Simulation summary

Within MACE-MPA-0 (machine-learned potential), trigonal Cd2 Hg1 S2 Se1 in P3m1, No. 156 is found to have a unit cell volume (6 atoms) of 167.2 Å³. rhombohedral La1 Li6 Sb3 in R-3m, No. 166 was studied in HSE, where its volume of the unit cell (hexagonal axes, Z = 3) equals 620.4 Å³ and its volume per atom equals 20.68 Å³.